First-principles data

At the r²SCAN+U level, CuAl2O4 (I-4) (remark: the magnetic order is undecided) shows a magnetic moment of 1.00 μB per formula unit.
At the LDA level, Fe2AlB2 (Cmmm) shows a magnetic moment of 2.60 μB/formula unit.
According to r²SCANh, CuMnO2 (P-1) has a total spin moment of 0.00 μB/formula unit.
At the r2SCAN level, PaB2C (Cmmm) shows a net moment per formula unit of 0.00 μB.
At the revPBE+D3 level, triclinic CuWO4 (P-1) (remark: in its own antiferromagnetic order) shows a magnetic moment of 0.00 μB per formula unit.
At the WC level, Co2Pd (P4/mmm) (remark: another spin order may be lower) shows a magnetic moment per formula unit of 4.25 μB.
According to r²SCAN+rVV10, HgBaO2 (Pnnm) has a net moment of 0.00 μB/formula unit.
At the r²SCAN+U level, Ni-lizardite (nickel silicate hydroxide) (remark: the magnetic order is undecided) shows a magnetic moment of 6.00 μB/formula unit.
According to PBE, LaFeSn2 (Cmcm) has a net moment of 0.00 μB/formula unit.
At the r²SCAN+rVV10 level, Ag2BaGeTe4 (I222) shows a net moment of 0.00 μB per formula unit.
According to r²SCAN+D4, AgLiTe2F10 (C2/c) has a magnetic moment of 0.00 μB per formula unit.
According to HSE03, NiPd3PtFe5 (P4mm) (remark: another spin order may be lower) has a total spin moment of 18.41 μB per formula unit.
According to r2SCAN, NaIr3B2 (P6/mmm) has a magnetic moment per formula unit of 0.00 μB.
At the r2SCAN level, Cu4Ni5CoLa2 (Cmmm) (remark: another spin order may be lower) shows a net moment of 2.33 μB/formula unit.
At the r2SCAN level, Sn2InCuPt3Hf3 (Imm2) shows a magnetic moment per formula unit of 0.00 μB.
According to PBE+U, Mn2CrPO7 (Cm) (remark: another spin order may be lower) has a net moment per formula unit of 11.0 μB.